C2H6Cl3O2Ta [P-1]; r2SCAN+rVV10; me* (6° from [110]): 19 m0; effective electron mass m*e (∥ [1−10]): 24 m0
cadmium zinc selenide (CdZn3Se4) [P-4m2]; r2SCAN+rVV10; electron eff. mass (ab plane): 0.12 m0; electron effective mass along the c axis: 0.13 m0
potassium actinium neptunium selenide (K2AcNpSe4) [P2/m]; r2SCAN+rVV10; me*[010]: 0.45 m0; electron effective mass at 13° from the a axis: 0.66 m0; me* at 13° from the ab-plane normal: 0.84 m0
AgMnF6 [I4/mmm]; r2SCAN+U; electron eff. mass (ab plane): 0.50 m0
barium tin oxide (Ba3SnO5) [I4/mcm]; r²SCAN; electron eff. mass (ab plane): 0.52 m0; electron effective mass along the c axis: 0.42 m0
CuHgMn2O6 [C2/m]; r2SCAN+U; me*[010]: 0.75 m0; conduction-band effective mass 7° off the bc-plane normal: 2.2 m0; electron mass 7° off the c-axis: 9.4 m0
LiLa2NbO6 [P21/c]; r²SCAN; me*[010]: 1.6 m0; me* at 11° from the ab-plane normal: 3.4 m0; electron effective mass at 11° from the a axis: 5.7 m0
Pb2SnCl8 [C2/m]; r2SCAN+rVV10; me*[010]: 0.48 m0; me* at 27° from the ab-plane normal: 2.2 m0; me* (6° from [10−1]): 7.7 m0
PtSn(NH3)4Cl6 [Cmce]; r2SCAN+rVV10; me* along a: 0.67 m0; electron effective mass along the c axis: 0.80 m0; me*[010]: 6.4 m0
potassium yttrium plutonium sulfide (K3Y3PuS8) [R-3m]; r2SCAN+rVV10; electron eff. mass (ab plane): 6.5 m0
Li4Pu3SbS8 [R-3m]; r²SCAN; electron eff. mass (ab plane): 5.9 m0; electron effective mass along the c axis: 25 m0
potassium lithium cadmium fluoride (K2Li2CdF6) [C2/m]; r²SCAN; electron mass 9° off the c-axis: 0.60 m0; me*[010]: 0.66 m0; conduction-band effective mass 9° off the bc-plane normal: 0.70 m0
cryolite-type Na3CuF6; r²SCAN; me*[010]: 12 m0; electron effective mass at 10° from the a axis: 20 m0; me* at 10° from the ab-plane normal: 29 m0
Na2PbGeCl6 [R3]; r2SCAN+rVV10; electron eff. mass (ab plane): 1.3 m0; electron effective mass along the c axis: 0.95 m0
In(IO3)3 [P63]; r²SCAN; electron eff. mass (ab plane): 1.4 m0; electron effective mass along the c axis: 1.4 m0
K4ICl3 [Cmmm]; r2SCAN+rVV10; me* along a: 0.42 m0; me*[010]: 0.43 m0; electron effective mass along the c axis: 0.44 m0